Calculations on delafossite CuCoO2 with derived from VASP (r²SCAN) and from the RPA on formation and cohesion (on r²SCAN's orbitals) yield a random-phase approximation energy of formation relative to the DFT value of 0.06 eV/atom.